Calculated properties

melt-quenched amorphous Ga₀.₆Sn₀.₄O₁.₇ was studied in r²SCAN (remark: a learned potential made the glass), where its dielectric constant κ (static) equals 13.663. amorphous Hf67Al33 oxide was studied in r²SCAN (remark: a learned potential made the glass), where its dielectric constant κ (static) equals 15.463. melt-quenched amorphous Ge₀.₃₅Sb₀.₂₁Te₀.₁₃S₀.₃₁ was studied in r²SCAN (remark: a learned potential made the glass), where its dielectric constant κ (static) equals 26.690. Within r²SCAN, melt-quenched amorphous Hf₀.₇₅Ti₀.₂₅O₂ (remark: a learned potential made the glass) is found to have a dielectric constant κ (static) of 20.583. Within r²SCAN, melt-quenched amorphous SiSrYZrOxNy (Si:Sr:Y:Zr = 63:21:9:7, O:N = 83:17) (remark: a learned potential made the glass) is found to have a dielectric constant κ (static) of 9.35. Within r²SCAN, melt-quenched amorphous La₀.₄Nb₀.₃₇Ba₀.₂₃O₁.₇₅₅ (remark: a learned potential made the glass) is found to have a dielectric constant κ (static) of 18.362. Within r²SCAN, melt-quenched amorphous SiSrBOxNy (Si:Sr:B = 65:20:15, O:N = 53:47) (remark: a learned potential made the glass) is found to have a dielectric constant κ (static) of 7.417. Within r²SCAN, melt-quenched amorphous Ga₀.₂₁As₀.₄₃Se₀.₀₉S₀.₂₇ (remark: a learned potential made the glass) is found to have a dielectric constant κ (static) of 12.158. Within r²SCAN, amorphous Si53Ca47 oxynitride with 37% N (remark: a learned potential made the glass) is found to have a dielectric constant κ (static) of 10.790. Within r²SCAN, amorphous Si64Ca28B8 oxide (remark: a learned potential made the glass) is found to have a dielectric constant κ (static) of 6.169. Within r²SCAN, melt-quenched amorphous Sn₀.₇₇Ga₀.₂₃O₁.₈₈₅ (remark: a learned potential made the glass) is found to have a dielectric constant κ (static) of 14.2. Within r²SCAN, melt-quenched amorphous Sn₀.₇₅Zn₀.₁₅In₀.₁O₁.₈ (remark: a learned potential made the glass) is found to have a dielectric constant κ (static) of 15.297. melt-quenched amorphous In₀.₀₈Ge₀.₂₈Te₀.₅₉Se₀.₀₅ was studied in r²SCAN (remark: a learned potential made the glass), where its dielectric constant κ (static) equals 26.466. Within r²SCAN+rVV10, melt-quenched amorphous Si–Te–S (20 at.% Si, 50 at.% Te and 30 at.% S) (remark: a learned potential made the glass) is found to have a static dielectric constant κ of 14.8. Within r²SCAN, melt-quenched amorphous Sn₀.₄Zn₀.₂₉Al₀.₁₈Ga₀.₁₃O₁.₅₅₅ (remark: a learned potential made the glass) is found to have a dielectric constant κ (static) of 13.397. melt-quenched amorphous La₀.₅₈Zr₀.₄₂O₁.₇₁ was studied in r²SCAN (remark: a learned potential made the glass), where its dielectric constant κ (static) equals 24.653. amorphous As50Se25Te25 was studied in r²SCAN (remark: a learned potential made the glass), where its dielectric constant κ (static) equals 15.0. amorphous Si86Ca8B6 oxynitride with 35% N was studied in r²SCAN (remark: a learned potential made the glass), where its dielectric constant κ (static) equals 6.234. amorphous Ta57Si30Al13 oxide was studied in r²SCAN (remark: a learned potential made the glass), where its dielectric constant κ (static) equals 9.594. melt-quenched amorphous Si₀.₉₄La₀.₀₆O₁.₉₇ was studied in r²SCAN (remark: a learned potential made the glass), where its dielectric constant κ (static) equals 4.270. Within r²SCAN, melt-quenched amorphous Al₀.₅₁Ti₀.₄Mg₀.₀₉O₁.₆₅₅ (remark: a learned potential made the glass) is found to have a dielectric constant κ (static) of 15.456. melt-quenched amorphous Ge₀.₃As₀.₃Te₀.₂₈Se₀.₁₂ was studied in r²SCAN (remark: a learned potential made the glass), where its dielectric constant κ (static) equals 21.883. melt-quenched amorphous Al₀.₆₇P₀.₂₅Si₀.₀₈O₁.₇₉ was studied in r²SCAN (remark: a learned potential made the glass), where its dielectric constant κ (static) equals 5.707. amorphous Sb33Ag11S39Te17 was studied in r²SCAN+rVV10 (remark: a learned potential made the glass), where its static dielectric constant κ equals 29.4. Within r²SCAN, melt-quenched amorphous Si–N (65 at.% Si and 35 at.% N, density 2.270 g/cm³) (remark: a learned potential made the glass) is found to have a dielectric constant κ (static) of 11.725. melt-quenched amorphous AlCaOxNy (Al:Ca = 56:44, O:N = 86:14) was studied in r²SCAN (remark: a learned potential made the glass), where its dielectric constant κ (static) equals 11.257. Within r²SCAN, melt-quenched amorphous Ta₀.₆Pb₀.₃₃Si₀.₀₇O₁.₉₇ (remark: a learned potential made the glass) is found to have a dielectric constant κ (static) of 16.7. Within r²SCAN, melt-quenched amorphous HfZrAlOxNy (Hf:Zr:Al = 78:17:5, O:N = 63:37) (remark: a learned potential made the glass) is found to have a dielectric constant κ (static) of 26.873. Within r²SCAN, amorphous (Ga2O3)0.274(SnO2)0.51(ZnO)0.217 (remark: a learned potential made the glass) is found to have a dielectric constant κ (static) of 13.880. Within r²SCAN, melt-quenched amorphous H-Si-N (34 at.% Si and 28 at.% N, balance H, density 1.779 g/cm³) (remark: a learned potential made the glass) is found to have a dielectric constant κ (static) of 4.949. Within r²SCAN+rVV10, amorphous As5Te49Se46 (remark: a learned potential made the glass) is found to have a static dielectric constant κ of 29.0.